the Hg-Cu compound HgCu5 [#38] was studied in PBEsol+D3(BJ), where its electronic density of states near the Fermi level (within about 0.2 eV) equals 0.284 states/eV per atom.

MgTlO6Br [#149] (on the lattice of MgTlO6I) was studied in WC, where its electronic density of states near the Fermi level (within about 0.2 eV) equals 0.517 states/eV per atom.